* ZrTi2Ni6 (P-1): DFT-r2SCAN interband imaginary permittivity ε″ at 3 eV 25, interband imaginary permittivity ε″ at 5 eV 10
* Ti2RhAl3 (P63/mmc): DFT-r2SCAN interband imaginary permittivity ε″ at 0.5 eV 54, interband imaginary permittivity ε″ at 0.75 eV 54, interband imaginary permittivity ε″ at 1 eV 47, interband imaginary permittivity ε″ at 1.25 eV 30, interband imaginary permittivity ε″ at 1.5 eV 26, interband imaginary permittivity ε″ at 2 eV 23
* La2RuSn4 (Amm2): DFT-r2SCAN interband imaginary permittivity ε″ at 0.5 eV 56, interband imaginary permittivity ε″ at 0.75 eV 30, interband imaginary permittivity ε″ at 1 eV 25, interband imaginary permittivity ε″ at 1.25 eV 20, interband imaginary permittivity ε″ at 1.5 eV 21, interband imaginary permittivity ε″ at 2 eV 19
* Sc3Ir7P4 (C2/m): DFT-r2SCAN interband imaginary permittivity ε″ at 3 eV 17, interband imaginary permittivity ε″ at 5 eV 11
* Ti2W2Mn (I4/mmm): DFT-r2SCAN interband imaginary permittivity ε″ at 0.5 eV 66, interband imaginary permittivity ε″ at 0.75 eV 42, interband imaginary permittivity ε″ at 1 eV 35, interband imaginary permittivity ε″ at 1.25 eV 28, interband imaginary permittivity ε″ at 1.5 eV 26, interband imaginary permittivity ε″ at 2 eV 24
* Ag5PdSe5 (C2/m): DFT-r2SCAN interband imaginary permittivity ε″ at 3 eV 5.5, interband imaginary permittivity ε″ at 5 eV 7.5
* Pd3Sb (I4/mmm): DFT-r2SCAN interband imaginary permittivity ε″ at 0.5 eV 46, interband imaginary permittivity ε″ at 0.75 eV 60, interband imaginary permittivity ε″ at 1 eV 69, interband imaginary permittivity ε″ at 1.25 eV 57, interband imaginary permittivity ε″ at 1.5 eV 40, interband imaginary permittivity ε″ at 2 eV 25
* RhPd2In3 (P4/mmm): DFT-r2SCAN interband imaginary permittivity ε″ at 3 eV 9.0, interband imaginary permittivity ε″ at 5 eV 8.3
* BaAu10Al2 (Fmmm): DFT-r2SCAN interband imaginary permittivity ε″ at 3 eV 6.6, interband imaginary permittivity ε″ at 5 eV 5.3
* Ba3Pd2Ag (R-3c): DFT-r2SCAN interband imaginary permittivity ε″ at 3 eV 7.6, interband imaginary permittivity ε″ at 5 eV 3.1
* Zr2Au3Al2 (C2/m): DFT-r2SCAN interband imaginary permittivity ε″ at 3 eV 13, interband imaginary permittivity ε″ at 5 eV 10
* Mg5IrAu (P4/mmm): DFT-r2SCAN interband imaginary permittivity ε″ at 3 eV 11, interband imaginary permittivity ε″ at 5 eV 2.7
* PdSn4P2 (P2/m): r²SCAN+rVV10 interband imaginary permittivity ε″ at 3 eV 15, interband imaginary permittivity ε″ at 5 eV 9.2
* La2Pd3Al4Sn (P-4m2): DFT-r2SCAN interband imaginary permittivity ε″ at 0.5 eV 71, interband imaginary permittivity ε″ at 0.75 eV 51, interband imaginary permittivity ε″ at 1 eV 25, interband imaginary permittivity ε″ at 1.25 eV 19, interband imaginary permittivity ε″ at 1.5 eV 16, interband imaginary permittivity ε″ at 2 eV 19
* CaYZn3 (Cmcm): DFT-r2SCAN interband imaginary permittivity ε″ at 3 eV 3.9, interband imaginary permittivity ε″ at 5 eV 6.7
* La2Ir3CuGa4 (P-4m2): DFT-r2SCAN interband imaginary permittivity ε″ at 3 eV 12, interband imaginary permittivity ε″ at 5 eV 7.5
* HfMnPt6 (P4/mmm): DFT-r2SCAN interband imaginary permittivity ε″ at 3 eV 25, interband imaginary permittivity ε″ at 5 eV 8.7
* MgRhIrSn (F-43m): DFT-r2SCAN interband imaginary permittivity ε″ at 3 eV 11, interband imaginary permittivity ε″ at 5 eV 8.2
* Sc6P2O (P21/c): DFT-r2SCAN interband imaginary permittivity ε″ at 0.5 eV 44, interband imaginary permittivity ε″ at 0.75 eV 32, interband imaginary permittivity ε″ at 1 eV 27, interband imaginary permittivity ε″ at 1.25 eV 20, interband imaginary permittivity ε″ at 1.5 eV 19, interband imaginary permittivity ε″ at 2 eV 11
* CaMgGe2 (Pnma): DFT-r2SCAN interband imaginary permittivity ε″ at 3 eV 19, interband imaginary permittivity ε″ at 5 eV 7.6
* Cu2PdSn (Pmmn): DFT-r2SCAN interband imaginary permittivity ε″ at 0.5 eV 56, interband imaginary permittivity ε″ at 0.75 eV 31, interband imaginary permittivity ε″ at 1 eV 20, interband imaginary permittivity ε″ at 1.25 eV 12, interband imaginary permittivity ε″ at 1.5 eV 9.3, interband imaginary permittivity ε″ at 2 eV 5.3
* IrZn8Ga2 (C2/m): DFT-r2SCAN interband imaginary permittivity ε″ at 3 eV 22, interband imaginary permittivity ε″ at 5 eV 6.2
* La3CuAu3 (Imm2): DFT-r2SCAN interband imaginary permittivity ε″ at 0.5 eV 74, interband imaginary permittivity ε″ at 0.75 eV 68, interband imaginary permittivity ε″ at 1 eV 42, interband imaginary permittivity ε″ at 1.25 eV 29, interband imaginary permittivity ε″ at 1.5 eV 22, interband imaginary permittivity ε″ at 2 eV 11
* Pd5AlSb (P4/mmm): DFT-r2SCAN interband imaginary permittivity ε″ at 0.5 eV 9.8, interband imaginary permittivity ε″ at 0.75 eV 30, interband imaginary permittivity ε″ at 1 eV 57, interband imaginary permittivity ε″ at 1.25 eV 66, interband imaginary permittivity ε″ at 1.5 eV 49, interband imaginary permittivity ε″ at 2 eV 27